## Nb₂Hf₄KN₉ (Cmcm)
DFT (r2SCAN) results
total magnetic moment: 0.00 μB per formula unit

## CoMn (Pm-3m)
BLYP results
magnetic moment: 4.04 μB per formula unit

## CdPb₂TeO₆ (R3̄)
DFT (r2SCAN) results
total spin moment: 0.00 μB/formula unit

## SnHf₂O₆ (Cmmm)
DFT (r2SCAN) results
magnetic moment: 0.00 μB/formula unit